compound & space group & theory & result \\
\hline
NiPtTeO6 & P42nm, No. 102 & r²SCAN+U & minimum Te–O interatomic distance 1.94 angstrom; minimum Pt–O interatomic distance 2.00 angstrom; minimum Ni–O interatomic distance 2.01 angstrom \\
KCrSe2 & R-3m, No. 166 & DFT (r2SCAN) & minimum Cr–Se interatomic distance 2.59 angstrom; minimum K–Se interatomic distance 3.23 angstrom \\
Ta2Cr4Zn3N3 & C2/c, No. 15 & DFT (r2SCAN) & minimum Cr–N interatomic distance 1.95 angstrom; minimum Ta–N interatomic distance 2.22 angstrom; shortest Zn–Zn distance 2.51 angstrom \\
Y2ZnAl & Fm-3m, No. 225 & DFT (r2SCAN) & minimum Y–Al interatomic distance 3.11 angstrom; minimum Y–Zn interatomic distance 3.11 angstrom \\
BaPt4Sn4 & P42/n, No. 86 & DFT (r2SCAN) & minimum Pt–Sn interatomic distance 2.68 angstrom; minimum Ba–Pt interatomic distance 3.39 angstrom \\
LaNiAl & C2/m & DFT (r2SCAN) & minimum Ni–Al interatomic distance 2.47 angstrom; minimum La–Ni interatomic distance 2.65 angstrom \\
Ti3GaAl2 & Cmmm, No. 65 & DFT (r2SCAN) & minimum Ga–Al interatomic distance 2.78 angstrom; minimum Ti–Ga interatomic distance 2.79 angstrom; shortest Al–Al distance 2.80 angstrom; shortest Ti–Ti distance 2.80 angstrom \\
Cu3Au-type CrPt3 & - & DFT (r2SCAN) & minimum Cr–Pt interatomic distance 2.76 angstrom \\